Computed values

F3MnO [C2/c, #15] by r2SCAN+U+rVV10 (remark: has imaginary modes; may be too low, without LO-TO splitting) => highest lattice vibrational frequency 1605 cm-1